DFT results

formula & symmetry & case & method & remark & result \\
\hline
β-ZrNBr & - & carbon atom occupying a nitrogen lattice site & r2SCAN+rVV10 with HSE06 band edges & further charges may be stable & emission width at 300 K (electron capture at charge 0) 0.44 eV \\
C20H12Cd3N2O12 & P-1 & - & r2SCAN+rVV10 & - & gap slope with pressure -11.0 meV/GPa; calculated gap slope with log volume 0.31 eV; calculated least direct gap slope with log volume 0.55 eV; hydrostatic bulk modulus 28.2 GPa \\
Np2UNa2Se6 & C2/m & - & r2SCAN+rVV10 & - & cohesive energy 4.78 eV/atom; density 6.54 g/cm³; formation energy with spin-orbit coupling -1.631 eV/atom \\
CuNO3 & R-3c & - & r²SCAN & - & field gradient Vzz (Cu) -1.32 ×10²¹ V/m²; field gradient's asymmetry (Cu) 0.00; quadrupole coupling size (Cu) 7.02 MHz; highest NQR line (Cu) 3.51 MHz; field gradient Vzz (N) -5.32 ×10²¹ V/m²; field gradient's asymmetry (N) 0.00 \\
CoTiSi & P-62m & - & r²SCAN & - & calculated band gap 0.00 eV \\
Hf2Te3 & C2/m & - & HSE & - & calculated band gap 0.00 eV \\
CaFrP & P4/nmm & - & HSE & - & calculated band gap 2.09 eV \\
a-Tb0.6P0.4O1.9/Ge7Sn interface & - & - & r²SCAN & a learned potential made the glass; this method failed its lab check & insulator density 5.621 g/cm³; insulator's optical permittivity 3.027 \\
Zr3In2Te6 & C2/m & - & r2SCAN+rVV10 & - & states at the Fermi level per eV per atom of its element (In 5s) 0.054; states at the Fermi level per eV per atom of its element (In 5p) 0.086; states at the Fermi level per eV per atom of its element (Zr 4d) 1.25; states at the Fermi level per eV per atom of its element (Te 5s) 0.009; states at the Fermi level per eV per atom of its element (Te 5p) 0.11 \\
C14H11O4Rb & C2/c & - & r2SCAN+rVV10 & - & gap slope with pressure -213 meV/GPa; calculated gap slope with log volume 2.68 eV; calculated least direct gap slope with log volume 1.88 eV; hydrostatic bulk modulus 12.6 GPa \\
Al4CuPt2 & I4/mmm & - & r²SCAN & - & bulk modulus 134 GPa \\
Zn2CaAs2 & P-3m1 & electrons & HSE06+SOC & - & Seebeck coefficient at 900 K (doping 1e+18 per cm³) -654 μV/K; Seebeck coefficient at 900 K (doping 1e+19 per cm³) -457 μV/K; Seebeck coefficient at 900 K (doping 1e+20 per cm³) -263 μV/K; Seebeck coefficient at 900 K (doping 1e+21 per cm³) -97 μV/K \\